1. Ta7Co6B8 (P6/m): GGA-PBE volume of the conventional unit cell 225.1 Å³, number of formula units Z 1
2. Ca2CdI6 (C2/m): r²SCAN+D3(BJ) volume of the conventional unit cell (18 atoms) 703.9 Å³, volume per atom 39.11 Å³
3. Zr6SiGeO16 (C2): MACE-MPA-0 (machine-learned potential) volume of the conventional unit cell 542.3 Å³, number of formula units Z 2
4. SrRhO6Br (P312): MS2 volume of the conventional unit cell 121.2 Å³, number of formula units Z 1